{"compound": "Cs6 Mo1 P4", "space_group": "P6₃mc", "method": "r²SCAN", "r2SCAN band gap without spin-orbit coupling [eV]": 0.69}
{"compound": "Hg1 Mg2 S4 Zn1", "space_group": "R3m", "method": "PET-MAD-S 1.6+D3(BJ) (machine-learned potential)", "cell volume per atom [Å³/atom]": 22.4}
{"compound": "Mn2 O5 V1", "space_group": "C2/c", "method": "HSE06", "cell volume per atom [Å³/atom]": 12.2}
{"compound": "CrRh2Pb", "space_group": "I4/mmm", "method": "TM", "total magnetic moment per atom [μ_B/atom]": 0.00}
{"compound": "Ga3 Ir1 Sc3 Si2", "space_group": "P6̄2m", "method": "r²SCAN", "computed band-gap energy [eV]": 0.00}
{"compound": "Ca1 O8 Sr2 V2", "space_group": "R3̄m", "method": "r²SCAN", "me* (∥ ab) [mₑ]": 2.6, "c-axis electron effective mass [mₑ]": 2.4}
{"compound": "Ce2 Cs3 Sc1 Te6", "space_group": "C2/m", "method": "r²SCAN+rVV10 shifted to the HSE06 gap", "computed onset–gap separation (E_onset − E_gap) [eV]": 1.47, "direct optical absorption onset E_onset at 10 μm⁻¹ [eV]": 3.80, "α_direct at λ = 589 nm [per μm]": 0.00, "ideal solar cell efficiency for a 0.5 μm thick absorber with direct absorption only [%]": 3.7}
{"compound": "Ga3 O7 P1", "space_group": "R3m", "system": "self-trapped hole", "method": "r²SCAN", "self-trapping energy [eV]": 0.89, "trap level above the valence band edge [eV]": 2.32, "distortion energy E_dist [eV]": 1.43, "hopping energy barrier E_hop [eV]": 0.47}
{"compound": "As1 Fe1 Mn2", "space_group": "F4̄3m", "method": "PBEsol", "VRH Poisson's ratio": 0.332, "speed of sound (longitudinal, polycrystalline) [km s⁻¹]": 6.316, "polycrystalline transverse sound velocity [km s⁻¹]": 3.170, "elastic-constant Debye temperature TD [K]": 473.2}
{"compound": "In3Al2As3Sb2", "space_group": "R3m", "system": "+3% biaxial strain in the (10-10) plane, other dimensions held", "method": "HSE06", "strain energy Es [meV atom⁻¹]": 20.37, "mean in-plane stress σ∥ (positive = tensile) [GPa]": 3.541}
{"compound": "Al1 Fe8 Nb3", "space_group": "P3m1", "method": "r²SCAN", "formation energy per atom [eV per atom]": -0.07}
{"compound": "P-3m1 HfSe2(0001) on Pc Ag2ZnSiS4(010)", "method": "r²SCAN+rVV10", "work of separation [J/m^2]": 0.30, "shortest nearest-neighbor distance across the interface [Å]": 2.98, "interfacial dipole energy [eV]": -0.40}
{"compound": "TlBaNpCl6", "space_group": "P-31c", "method": "r²SCAN+U", "μ0M [T]": 0.14}
{"compound": "P3̄m1 ZrTe₂(0001)/Fm3̄m TiN(100) junction", "method": "r²SCAN+rVV10", "work of separation [J/m^2]": 0.802, "shortest nearest-neighbor distance across the interface [Å]": 3.00, "CPD [eV]": 2.13}
{"compound": "Fd3̄m YPt₂(111)/Fm3̄m ZrO₂(111) junction", "method": "r²SCAN+rVV10", "remark": "this method failed a lab check: work of separation", "work of separation [J/m^2]": 1.81}
{"compound": "At4 Hg1 In1", "space_group": "I4̄", "method": "PBEsol", "lowest zone-centre optic mode frequency (negative when imaginary) [cm⁻¹]": -28.90}